ordered AgIn0.5Ga0.5Te2 in I-4, tetragonal, vanadium incorporated on the Ga sublattice by r²SCAN+rVV10 with HSE06 band edges (remark: further charges may be stable) -> ε(0/−) − E_v 1.10 eV, E_c − ε(0/−) 0.03 eV